Simulation summary

When Ga3InSn (space group P-1) is calculated with DFT (r2SCAN), the G is 9.2 GPa, the Young's modulus of elasticity is 25.7 GPa, the ν is 0.40, the mass density is 6.64 g/cc, the bulk modulus under hydrostatic loading is 33.2 GPa and the universal elastic anisotropy index is 28.
We ran DFT (r2SCAN) on Sr2IrAuIn4 (space group Amm2) and found that its G is 27.7 GPa, its Young's modulus of elasticity is 71.3 GPa, its ν is 0.28, its mass density is 8.49 g/cc, its bulk modulus under hydrostatic loading is 52.5 GPa and its universal elastic anisotropy index is 0.77.
We ran DFT (r2SCAN) on Fe4Rh3Pt2 (space group C2/m) and found that its G is 65.8 GPa, its Young's modulus of elasticity is 179 GPa, its ν is 0.36, its mass density is 12.3 g/cc, its bulk modulus under hydrostatic loading is 216 GPa and its universal elastic anisotropy index is 3.0.
When GaLaNi (space group C2/m) is calculated with DFT (r2SCAN), the G is 30.2 GPa, the Young's modulus of elasticity is 78.7 GPa, the ν is 0.30, the mass density is 7.19 g/cc, the bulk modulus under hydrostatic loading is 63.0 GPa and the universal elastic anisotropy index is 2.7.
We ran DFT (r2SCAN) on delta-NiIn (space group Pm-3m) and found that its G is 45.8 GPa, its Young's modulus of elasticity is 124 GPa, its ν is 0.35, its mass density is 9.54 g/cc, its bulk modulus under hydrostatic loading is 137 GPa and its universal elastic anisotropy index is 1.5.
We ran DFT (r2SCAN) on Pt7Zn12 (space group Pbam) and found that its G is 58.4 GPa, its Young's modulus of elasticity is 156 GPa, its ν is 0.34, its mass density is 12.8 g/cc, its bulk modulus under hydrostatic loading is 159 GPa and its universal elastic anisotropy index is 0.86.
We ran DFT (r2SCAN) on cubic perovskite CsF3Mg and found that its G is 43 GPa and its Young's modulus of elasticity is 107 GPa.
When La4GaSi3 (space group Pmm2) is calculated with DFT (r2SCAN), the G is 42 GPa and the Young's modulus of elasticity is 104 GPa.
We ran DFT (r2SCAN) on half-Heusler AuErPb and found that its G is 40.4 GPa, its Young's modulus of elasticity is 105 GPa, its ν is 0.29, its mass density is 12.4 g/cc, its bulk modulus under hydrostatic loading is 83.9 GPa and its universal elastic anisotropy index is 0.14.
When InNbPt6 (space group P4/mmm) is calculated with DFT (r2SCAN), the G is 90.4 GPa, the Young's modulus of elasticity is 241 GPa, the ν is 0.33, the mass density is 18 g/cc, the bulk modulus under hydrostatic loading is 238 GPa and the universal elastic anisotropy index is 0.18.
When Ag4P2S7 (space group C2/c) is calculated with DFT (r2SCAN), the G is 14.5 GPa, the Young's modulus of elasticity is 38.2 GPa, the ν is 0.32, the mass density is 4.28 g/cc, the bulk modulus under hydrostatic loading is 33.1 GPa and the universal elastic anisotropy index is 0.58. Experimentally, it has a density of 4.36 g/cm³ (monoclinic, X-ray density, X-ray diffraction).
When MgMoPd6 (space group P4/mmm) is calculated with DFT (r2SCAN), the G is 87.4 GPa, the Young's modulus of elasticity is 226 GPa, the ν is 0.29, the mass density is 10.5 g/cc, the bulk modulus under hydrostatic loading is 183 GPa and the universal elastic anisotropy index is 0.60.
When Co2Ga3Pd (space group P4/mmm) is calculated with DFT (r2SCAN), the G is 68.0 GPa, the Young's modulus of elasticity is 181 GPa, the ν is 0.33, the mass density is 9.49 g/cc, the bulk modulus under hydrostatic loading is 174 GPa and the universal elastic anisotropy index is 0.64.
When As23Ir8Se (space group Pm) is calculated with DFT (r2SCAN), the G is 93 GPa and the Young's modulus of elasticity is 229 GPa.
We ran DFT (r2SCAN) on Al5Co4Pt (space group P4/mmm) and found that its G is 108 GPa, its Young's modulus of elasticity is 272 GPa, its ν is 0.25, its mass density is 7.80 g/cc, its bulk modulus under hydrostatic loading is 184 GPa and its universal elastic anisotropy index is 0.47.
When Fe6InN2Zn (space group Fm-3m) is calculated with DFT (PBEsol), the G is 90 GPa and the Young's modulus of elasticity is 235 GPa.